r²SCAN predicts that RhY2As2 (space group #194) has a 4d-projected local density of states at the Fermi level per eV per yttrium atom of 0.34, a 4d-projected local density of states at the Fermi level per eV per rhodium atom of 1.25, a 4s-projected local density of states at the Fermi level per eV per arsenic atom of 0.008 and a 4p-projected local density of states at the Fermi level per eV per arsenic atom of 0.38. r²SCAN+rVV10 predicts that Cu2Sb2Se5 (space group C2/m) has a 3d-projected local density of states at the Fermi level per eV per copper atom of 0.56, a 5s-projected local density of states at the Fermi level per eV per antimony atom of 0.059, a 5p-projected local density of states at the Fermi level per eV per antimony atom of 0.10 and a 4p-projected local density of states at the Fermi level per eV per selenium atom of 0.63. r²SCAN predicts that AgAu2Zn3 (space group Cmmm) has a 4d-projected local density of states at the Fermi level per eV per silver atom of 0.029, a 5d-projected local density of states at the Fermi level per eV per gold atom of 0.051 and a 3d-projected local density of states at the Fermi level per eV per zinc atom of 0.004. r²SCAN+rVV10 gives Ba4SiTeI2 (space group #10) a 5d-projected local density of states at the Fermi level per eV per barium atom of 0.044, a 3p-projected local density of states at the Fermi level per eV per silicon atom of 0.20, a 5s-projected local density of states at the Fermi level per eV per tellurium atom of 0.00, a 5p-projected local density of states at the Fermi level per eV per tellurium atom of 0.00 and a 5p-projected local density of states at the Fermi level per eV per iodine atom of 0.002. r²SCAN predicts that Rh2NiLaB (space group #123) has a 5d-projected local density of states at the Fermi level per eV per lanthanum atom of 0.042, a 4f-projected local density of states at the Fermi level per eV per lanthanum atom of 0.010, a 3d-projected local density of states at the Fermi level per eV per nickel atom of 0.14, a 4d-projected local density of states at the Fermi level per eV per rhodium atom of 0.11 and a 2p-projected local density of states at the Fermi level per eV per boron atom of 0.16. r²SCAN gives Sr6Ag3Au (space group P21/m) a 4d-projected local density of states at the Fermi level per eV per strontium atom of 0.80, a 4d-projected local density of states at the Fermi level per eV per silver atom of 0.025 and a 5d-projected local density of states at the Fermi level per eV per gold atom of 0.044. r²SCAN predicts that Au2AgMg2 (space group #127) has a 4d-projected local density of states at the Fermi level per eV per silver atom of 0.033 and a 5d-projected local density of states at the Fermi level per eV per gold atom of 0.041. r²SCAN gives Pt8Ni (space group #139) a 3d-projected local density of states at the Fermi level per eV per nickel atom of 0.64 and a 5d-projected local density of states at the Fermi level per eV per platinum atom of 0.82. r²SCAN predicts that CuCeSi (space group #194) has a 5d-projected local density of states at the Fermi level per eV per cerium atom of 0.53, a 4f-projected local density of states at the Fermi level per eV per cerium atom of 0.96, a 3d-projected local density of states at the Fermi level per eV per copper atom of 0.074 and a 3p-projected local density of states at the Fermi level per eV per silicon atom of 0.15. r²SCAN+rVV10 gives Bi3ZnBa (space group #31) a 5d-projected local density of states at the Fermi level per eV per barium atom of 0.28, a 3d-projected local density of states at the Fermi level per eV per zinc atom of 0.008, a 6s-projected local density of states at the Fermi level per eV per bismuth atom of 0.022 and a 6p-projected local density of states at the Fermi level per eV per bismuth atom of 0.40. r²SCAN gives Rh2Hf2La (space group #139) a 5d-projected local density of states at the Fermi level per eV per lanthanum atom of 1.11, a 4f-projected local density of states at the Fermi level per eV per lanthanum atom of 0.086, a 5d-projected local density of states at the Fermi level per eV per hafnium atom of 0.95 and a 4d-projected local density of states at the Fermi level per eV per rhodium atom of 0.22. r²SCAN predicts that Zr2AgGa (space group Fm-3m) has a 4d-projected local density of states at the Fermi level per eV per zirconium atom of 0.41, a 4d-projected local density of states at the Fermi level per eV per silver atom of 0.028, a 4s-projected local density of states at the Fermi level per eV per gallium atom of 0.002 and a 4p-projected local density of states at the Fermi level per eV per gallium atom of 0.053. r²SCAN predicts that In3Au2PtScY2 (space group #38) has a 4d-projected local density of states at the Fermi level per eV per yttrium atom of 0.60, a 3d-projected local density of states at the Fermi level per eV per scandium atom of 0.76, a 5d-projected local density of states at the Fermi level per eV per platinum atom of 0.14, a 5d-projected local density of states at the Fermi level per eV per gold atom of 0.058, a 5s-projected local density of states at the Fermi level per eV per indium atom of 0.022 and a 5p-projected local density of states at the Fermi level per eV per indium atom of 0.37. r²SCAN gives Ru2CoLa8 (space group #12) a 5d-projected local density of states at the Fermi level per eV per lanthanum atom of 0.94, a 4f-projected local density of states at the Fermi level per eV per lanthanum atom of 0.083, a 3d-projected local density of states at the Fermi level per eV per cobalt atom of 0.55 and a 4d-projected local density of states at the Fermi level per eV per ruthenium atom of 0.26. r²SCAN gives CuY6S4 (space group #63) a 4d-projected local density of states at the Fermi level per eV per yttrium atom of 0.75, a 3d-projected local density of states at the Fermi level per eV per copper atom of 0.12 and a 3p-projected local density of states at the Fermi level per eV per sulfur atom of 0.071. r²SCAN predicts that AlZn2Fe5 (space group #139) has a 3d-projected local density of states at the Fermi level per eV per iron atom of 0.50, a 3d-projected local density of states at the Fermi level per eV per zinc atom of 0.009 and a 3p-projected local density of states at the Fermi level per eV per aluminum atom of 0.20. r²SCAN predicts that FeCrAs (space group #189) has a 3d-projected local density of states at the Fermi level per eV per chromium atom of 0.51, a 3d-projected local density of states at the Fermi level per eV per iron atom of 1.19, a 4s-projected local density of states at the Fermi level per eV per arsenic atom of 0.012 and a 4p-projected local density of states at the Fermi level per eV per arsenic atom of 0.20. r²SCAN gives CuPd3La2Si4 (space group #115) a 5d-projected local density of states at the Fermi level per eV per lanthanum atom of 0.59, a 4f-projected local density of states at the Fermi level per eV per lanthanum atom of 0.081, a 4d-projected local density of states at the Fermi level per eV per palladium atom of 0.18, a 3d-projected local density of states at the Fermi level per eV per copper atom of 0.13 and a 3p-projected local density of states at the Fermi level per eV per silicon atom of 0.36. r²SCAN predicts that Sr2MgCu2Zn (space group Ibam) has a 4d-projected local density of states at the Fermi level per eV per strontium atom of 0.79, a 3d-projected local density of states at the Fermi level per eV per copper atom of 0.061 and a 3d-projected local density of states at the Fermi level per eV per zinc atom of 0.005. r²SCAN gives W2Fe (space group I4/mcm) a 5d-projected local density of states at the Fermi level per eV per tungsten atom of 0.49 and a 3d-projected local density of states at the Fermi level per eV per iron atom of 0.72. r²SCAN gives Fe2Pd4Cu3 (space group C2/m) a 3d-projected local density of states at the Fermi level per eV per iron atom of 0.73, a 4d-projected local density of states at the Fermi level per eV per palladium atom of 0.22 and a 3d-projected local density of states at the Fermi level per eV per copper atom of 0.11. r²SCAN+rVV10 predicts that ZrYTe3 (space group #12) has a 4d-projected local density of states at the Fermi level per eV per yttrium atom of 0.49, a 4d-projected local density of states at the Fermi level per eV per zirconium atom of 1.51, a 5s-projected local density of states at the Fermi level per eV per tellurium atom of 0.002 and a 5p-projected local density of states at the Fermi level per eV per tellurium atom of 0.12. r²SCAN gives CdHg3Cs2F12 (space group #166) a 5d-projected local density of states at the Fermi level per eV per mercury atom of 0.45, a 4d-projected local density of states at the Fermi level per eV per cadmium atom of 0.077 and a 2p-projected local density of states at the Fermi level per eV per fluorine atom of 0.23. r²SCAN gives Y3Ge5 (space group P-62c) a 4d-projected local density of states at the Fermi level per eV per yttrium atom of 0.32, a 4s-projected local density of states at the Fermi level per eV per germanium atom of 0.020 and a 4p-projected local density of states at the Fermi level per eV per germanium atom of 0.13. r²SCAN predicts that Ag2ZnGa (space group Fm-3m) has a 4d-projected local density of states at the Fermi level per eV per silver atom of 0.038, a 3d-projected local density of states at the Fermi level per eV per zinc atom of 0.004, a 4s-projected local density of states at the Fermi level per eV per gallium atom of 0.072 and a 4p-projected local density of states at the Fermi level per eV per gallium atom of 0.35. r²SCAN+rVV10 gives GdRhI (space group P-3m1) a 5d-projected local density of states at the Fermi level per eV per gadolinium atom of 0.027, a 4f-projected local density of states at the Fermi level per eV per gadolinium atom of 0.007, a 4d-projected local density of states at the Fermi level per eV per rhodium atom of 0.27 and a 5p-projected local density of states at the Fermi level per eV per iodine atom of 0.009. r²SCAN gives Mo3W4 (space group #139) a 5d-projected local density of states at the Fermi level per eV per tungsten atom of 0.40 and a 4d-projected local density of states at the Fermi level per eV per molybdenum atom of 0.46. r²SCAN predicts that PdPtCu6 (space group P4/mmm) has a 4d-projected local density of states at the Fermi level per eV per palladium atom of 0.17, a 5d-projected local density of states at the Fermi level per eV per platinum atom of 0.24 and a 3d-projected local density of states at the Fermi level per eV per copper atom of 0.18. r²SCAN predicts that Sr3In2Si4 (space group C2/m) has a 4d-projected local density of states at the Fermi level per eV per strontium atom of 0.12, a 5s-projected local density of states at the Fermi level per eV per indium atom of 0.019, a 5p-projected local density of states at the Fermi level per eV per indium atom of 0.034 and a 3p-projected local density of states at the Fermi level per eV per silicon atom of 0.16. r²SCAN gives LaAcNi2Sb2 (space group P-3m1) a 5d-projected local density of states at the Fermi level per eV per lanthanum atom of 0.44, a 4f-projected local density of states at the Fermi level per eV per lanthanum atom of 0.045, a 6d-projected local density of states at the Fermi level per eV per actinium atom of 0.53, a 5f-projected local density of states at the Fermi level per eV per actinium atom of 0.040, a 3d-projected local density of states at the Fermi level per eV per nickel atom of 0.22 and a 5s-projected local density of states at the Fermi level per eV per antimony atom of 0.002. r²SCAN predicts that Pd8CrV2 (space group #12) has a 3d-projected local density of states at the Fermi level per eV per vanadium atom of 1.28, a 3d-projected local density of states at the Fermi level per eV per chromium atom of 0.86 and a 4d-projected local density of states at the Fermi level per eV per palladium atom of 0.36. r²SCAN gives GaInAuLa (space group #216) a 5d-projected local density of states at the Fermi level per eV per lanthanum atom of 0.37, a 4f-projected local density of states at the Fermi level per eV per lanthanum atom of 0.12, a 5d-projected local density of states at the Fermi level per eV per gold atom of 0.069, a 5s-projected local density of states at the Fermi level per eV per indium atom of 0.053, a 5p-projected local density of states at the Fermi level per eV per indium atom of 0.23 and a 4s-projected local density of states at the Fermi level per eV per gallium atom of 0.063.